- Na2PoI6 (P-31m): HSE calculated bandgap 2.35 eV
- Ti₂CoCu (P4/mmm, #123), biaxially strained by -2% in the (100) plane: GGA-PBEsol density of electronic states g(E) within roughly 0.2 eV on either side of the Fermi level 1.336 states/eV per atom, maximum site-projected spin moment 0.000 μ_B